Simulation summary

Crystal & Symmetry & Method & Result \\
\hline
Ca23Ge4AsO32 & P1 & DFT-HSE06 & unit cell volume (Z = 1) 836.4 Å³ \\
CaMg2S3 & C2/m & HSE12 & unit cell volume 463.3 Å³; number of atoms in the cell 24 \\
AlGa3BAs5 & R3m & DFT-PBE & cell volume V (hexagonal axes) 662.3 Å³; number of formula units Z 3 \\
K2CdO2 & Pbcn & DFT-HSE06 & conventional cell volume 385.8 Å³; number of atoms in the cell 20; volume per atom 19.29 Å³ \\
HfWO5 & I4mm & DFT-r2SCAN & cell volume V (14 atoms) 268.4 Å³ \\
SnGeS2Te2 & Pm & DFT (LDA) & conventional cell volume 145.6 Å³; number of formula units Z 1 \\
SrFe2TiO6 & R3 & DFT-PBEsol & unit cell volume (hexagonal axes) 330.9 Å³; number of atoms in the cell 30 \\
LuMoO4 & P-1 & DFT-r2SCAN & cell volume 149.9 Å³; number of atoms in the cell 12; volume per atom 12.49 Å³ \\
Ta2V3CN4 & P3m1 & DFT-PBEsol & cell volume V (10 atoms) 94.63 Å³ \\
TaWMo2N4 & Pmm2 & PET-OMAD-S (machine-learned potential) & conventional cell volume (8 atoms) 81.06 Å³; volume per atom 10.13 Å³ \\
Ti2RhH2 & I4/mmm & rev-vdW-DF2 & cell volume 101.2 Å³; number of atoms in the cell 10 \\
Zn4SnTe4Se & Cm & DFT-r2SCAN & volume of the conventional unit cell (Z = 2) 595.5 Å³; volume per atom 29.78 Å³ \\